Computed values

Q: What does r2SCAN+rVV10 give for Fr₃RbNa₂Bi₂ (space group No. 156)?
A: The electron DOS mass m_de is 0.094 mₑ, the conduction-band effective DOS at 300 K is 7.3e+17 cm⁻³, the gap to the next-higher conduction band is 1.61 eV, the m_h is 3.2 mₑ, the hole density-of-states effective mass is 5.3 mₑ and the N_v at 300 K is 3.1e+20 cm⁻³.

Task: estimate the PET-OMat-S (machine-learned potential) result for InPd4BiSb2 (space group P1).
Answer: speed of sound (shear waves, polycrystal) 1.551 km/s and Θ_D (elastic) 187.6 K